Calculated properties

According to r²SCAN, Sc3Mg2Zr3 (space group Immm) has an elastic constant (C44) of 56.8 GPa, an elastic constant (C55) of 52.1 GPa and an elastic constant (C66) of 43.7 GPa.
At the r2SCAN+rVV10 level, Fm-3m TiN(100) on I-42d MgSiAs2(001) shows a shortest distance across of 2.29 Å and an interface dipole of -2.59 eV.
At the r2SCAN + SOC level, negative charge carriers (e⁻) in SrZn(CO3)2 (space group R-3) shows a Seebeck coefficient at 600 K (doping 1e+18 per cm³) of -587 μV/K, a Seebeck coefficient at 600 K (doping 1e+19 per cm³) of -389 μV/K, a Seebeck coefficient at 600 K (doping 1e+20 per cm³) of -200 μV/K and a Seebeck coefficient at 600 K (doping 1e+21 per cm³) of -63 μV/K.
At the r2SCAN+U level, Na3Co(NO2)6 (space group R-3) shows a mean on site force constant (Na) of 48 N/m, a mean on site force constant (Co) of 440 N/m, a mean on site force constant (N) of 779 N/m and a mean on site force constant (O) of 400 N/m.
According to PBEsol+U, La7Mo7O30 (space group R-3) has a static dielectric constant of 28.9.
According to r2SCAN+rVV10, TaMoRhPt (space group Pmmm) has a density of states within about 0.2 eV of the Fermi level of 0.463 states/eV per atom and a mean Fermi velocity of 6.439 10⁵ m/s.
According to r2SCAN+rVV10 with independent particles and HSE06's gap, at long wavelengths, Na2Ca5Si4S8 (space group P-3m1) has a long-wave birefringence by independent particles of 0.084 and a long-wave refractive index by independent particles of 2.39.
According to HSE, BaLaAuTe3 (space group Cmcm) has a calculated smallest direct gap of 1.722 eV.
At the r²SCAN level, Ba4Pd2Au (space group I-42d) shows a plasma frequency of 2.42 eV, a rms Fermi velocity of 3.72 ×10⁵ m/s and a resistivity times mean free path of 33.5 ×10⁻¹⁶ Ω m².
At the PET-MAD-S 1.6 (machine-learned potential) level, YScCS (space group P-3m1) shows a bulk modulus of 105 GPa.
At the HSE06 + SOC level, hole carriers in Sr3Sc2O6 (space group I4/mmm) shows a Seebeck coefficient at 300 K (doping 1e+18 per cm³) of 559 μV/K, a Seebeck coefficient at 300 K (doping 1e+19 per cm³) of 361 μV/K, a Seebeck coefficient at 300 K (doping 1e+20 per cm³) of 165 μV/K and a Seebeck coefficient at 300 K (doping 1e+21 per cm³) of 50 μV/K.
At the r2SCAN+rVV10 level, 3R graphite (carbon) (600 K) shows a frequency below which heat is carried (50%) of 453 cm-1 and a frequency below which heat is carried (90%) of 890 cm-1.
At the r²SCAN level, Y3NiRu (space group Pmmn) shows a nearest neighbours (Ni–Ru) of 2.44 Å, a nearest neighbours (Y–Ni) of 2.73 Å and a nearest neighbours (Y–Ru) of 2.80 Å.
At the r²SCAN level, SrCuScSe3 (space group Pnma) shows a mean Bader basin volume (Sr) of 19.2 Å³, a mean Bader basin volume (Cu) of 13.6 Å³, a mean Bader basin volume (Sc) of 10.8 Å³ and a mean Bader basin volume (Se) of 32.1 Å³.
At the r²SCAN level, Hf2Au8Al (space group Immm) shows a states at the Fermi level of 0.28 per eV per atom.
According to r²SCAN, LaNiPdSb2 (space group P4/nmm) has a resistivity times mean free path along worst axis of 38.9 ×10⁻¹⁶ Ω m².
According to v2-sregTM, VHfTaS6 (space group R3) has a density of states within about 0.2 eV of the Fermi level of 0.442 states/eV per atom, a spin polarisation near the Fermi level of 91.54 % and a largest spin moment on one atom of 1.568 μB.
According to r2SCAN+U, Ba2CrF6 (space group Cmce) has an energy above hull of 34 meV/atom and a density of 5.17 g/cm³.
At the r2SCAN+SOC level, MgZn3Se4 (space group P-43m) shows a hole mass (harmonic mean over directions) of 0.324 m_e.
At the r²SCAN level, a (10-11)-oriented surface of SrPdAu4 (space group P-6m2) (Pd-terminated, with SrAu2 beneath) shows a work function of 3.86 eV.
According to r2SCAN+rVV10, Sr8Bi5As (space group I-4) has a plasma frequency of 1.69 eV, a rms Fermi velocity of 2.18 ×10⁵ m/s, a resistivity times mean free path of 43.1 ×10⁻¹⁶ Ω m², a lowest plasma frequency of 1.64 eV, a highest plasma frequency of 1.71 eV and a resistivity times mean free path along best axis of 40.9 ×10⁻¹⁶ Ω m².
According to MS0, SrGa2Te4 (space group Cccm) has a formation energy of -0.79 eV per atom.
At the r²SCAN level, RhTe2 (space group Pnnm) shows a width of the hyperbolic range of photon energy of 0.00 eV, a chroma C* of 8, a lightness L* of 72, a redness a* of 0.00, a yellowness b* of -8 and a least plasma energy over polarisations of 3.77 eV.
According to r²SCAN, Ag4Au5In (space group P4/mmm) has a unscreened plasma energy of free electrons of 7.79 eV, a plasmonic quality −ε1/ε2 at 633 nm of 3.3, a sunlight absorbed by an opaque piece of 17 %, a daylight through a 10 nm film of 44 %, a width of hyperbolic range of 0.00 eV and a mean interband ε2 from 800 to 2500 nm of 28.